Calculated properties

According to hybrid DFT (HSE06), CrGa2S4 (P-3m1) (+0.75% biaxial strain in the (0001) plane) has a magnetic moment of 0.57 μB per atom. At the r2SCAN+D3(BJ) level, the (110) surface of TiVO4 (I41md) (11.4 Å film) shows a magnetic moment of 0.17 μB per atom. At the DFT (r2SCAN) level, pyrite-type GeN₂ shows a magnetic moment of 0.00 μB per atom. According to DFT (r2SCAN), rhombohedral CaNi₄O₈ (R3̄m) (biaxial ε_∥ = +0.5%, (0001) plane) has a magnetic moment of 0.15 μB per atom. According to DFT (r2SCAN), monoclinic Mn₂CrSe₃S (Cm) has a magnetic moment of 0.00 μB per atom. At the DFT (r2SCAN) level, rhombohedral Li₃Rh₂Bi₂ (R3m) shows a magnetic moment of 0.00 μB per atom. According to DFT (r2SCAN), orthorhombic Be₂GeO₄ (Pnma) has a magnetic moment of 0.00 μB per atom. According to DFT (r2SCAN), orthorhombic Ca₆InSi₂ (Immm) has a magnetic moment of 0.17 μB per atom.